Crystal & Symmetry & Case & Method & Surface relaxation Δz of the outer O atoms (relative to the slab center, outward positive) [Å] \\
\hline
hexagonal Mg$_{2}$Sn$_{3}$O$_{8}$ & P6$_{3}$mc & (21$\bar{3}$0)-oriented surface, O-terminated, with a half-occupied layer of O and Sn$_{2}$O$_{2}$ beneath & r2SCAN & 0.04 \\